Simulation summary

Formula; Space group; Functional; Result
Sr2GeO3; P63; r²SCAN; volume of the unit cell (12 atoms) 199.7 Å³
fluorite-type cobalt disilicide; Fm-3m; PBE; "volume of the unit cell 155.6 Å³; number of formula units Z 4; volume per atom 12.97 Å³"